Computed values

| compound | symmetry | case | theory | remark | result |
|---|---|---|---|---|---|
| P-1 Te3SeO8(001) on F-43m BAs(110) | - | - | r²SCAN+rVV10 with HSE06 band edges | - | valence offset (film less substrate) -2.95 eV; conduction offset (film less substrate) -0.79 eV |
| BaSrAu2P2 | P-3m1 | - | PBEsol | without LO-TO splitting | highest zone-center phonon 219 cm⁻¹ |
| Na2 Se3 Zr1 | C2/m | at 300 K | r2SCAN | - | frequency below which heat is carried (50%) 44 cm-1; frequency below which heat is carried (90%) 109 cm-1 |
| O1 Se1 Sr1 Zn1 | P6_3mc | - | r2SCAN | - | energy above hull 0.0 meV/atom; cohesive energy 4.16 eV/atom; density 4.98 g/cm³ |
| fcc Ag(100) grown on orthorhombic FeP2(101) | - | - | r²SCAN+rVV10 | this method failed a lab check: work of separation | work of separation 2.27 J/m² |
| zero-dimensional perovskite tetracesium lead hexabromide | - | V_Br^{0}, Br-rich | r²SCAN+rVV10 | - | unrelaxed formation energy 3.61 eV; change of net moment 1 μB |
| tetragonal CuAlSe2(110)/tetragonal AlInP2(100) [zincblende (110)] | - | - | r²SCAN+rVV10 with HSE06 band edges | not checked against measurements | valence offset (film less substrate) -0.11 eV; conduction offset (film less substrate) 0.01 eV |
| Ag1 As3 Si2 | Cc | no spin | r²SCAN+rVV10 | - | formation energy -0.01 eV per atom |
| Cu3 Pd1 | I4/mmm | - | r2SCAN | - | mean Bader basin volume (Pd) 15.6 Å³; mean Bader basin volume (Cu) 11.3 Å³ |
| Ag1 Ni1 O6 Pd2 | C2/m | - | r²SCAN+U | - | states at the Fermi level per eV per atom of its element (Ag 4d) 0.096; states at the Fermi level per eV per atom of its element (Ni 3d) 0.062; states at the Fermi level per eV per atom of its element (Pd 4d) 0.012; states at the Fermi level per eV per atom of its element (O 2p) 0.033 |
| Hg1 Mg2 Se4 Zn1 | Cm | -2% uniaxial strain along [100] | MACE-MPA-0 (machine-learned potential) | - | volume 27.0 Å³ per atom |
| Br6 K2 Th1 | P2_1/c | - | r²SCAN+rVV10 shifted to the HSE06 gap | - | refractive index at 589 nm (at 4° from a) 1.79; refractive index at 589 nm (along b) 1.80; refractive index at 589 nm (nearly perpendicular to the ab plane) 1.81 |
| Bi2 Ti9 Zn1 | P4/mmm | - | r2SCAN | - | states at Fermi level with spin-orbit coupling 0.84 per eV per atom |
| Cu2CdGeTe3S | Cm | Sb on Ge's site | HSE06 | - | transition level above valence band (+1/0) 0.59 eV; transition level below conduction band (+1/0) 0.16 eV |
| Zr4Pd2O | Fd-3m | - | r2SCAN | - | mean Bader charge (Zr) 1.36 e; mean Bader charge (Pd) -1.97 e; mean Bader charge (O) -1.49 e |
| antiperovskite Sr3SnO | Pm-3m | holes | HSE06 + SOC | - | Seebeck coefficient at 900 K (doping 1e+18 per cm³) 10 μV/K; Seebeck coefficient at 900 K (doping 1e+19 per cm³) 65 μV/K; Seebeck coefficient at 900 K (doping 1e+20 per cm³) 110 μV/K |